First-principles data

Within DFT-r2SCAN, the beryllium cadmium telluride Be₄CdTe₅ (I-4m2) is found to have a unit cell volume of 497.7 Å³, a number of atoms in the cell of 20 and a volume per atom of 24.88 Å³.
the tungsten nickel silicide WNiSi₂ (P4/mmm) was studied in MACE-MPA-0 (machine-learned potential), where its unit cell volume equals 51.01 Å³ and its number of atoms in the cell equals 4.
Within PET-OMat-S (machine-learned potential), CdRhCl6 (R-3) is found to have a unit cell volume (hexagonal axes, 24 atoms) of 564.8 Å³.
the V-Pt compound VPt₃ (Pmmn) was studied in DFT-r2SCAN, where its unit cell volume equals 117.2 Å³ and its number of atoms in the cell equals 8.